First-principles data

Crystal  Functional  Unrelaxed work of separation [J/m²]  Spacing [Å]  Work function of the contact [eV]
Cu(100)–ML HfSe2 interface  r2SCAN+rVV10  0.946  2.326  4.659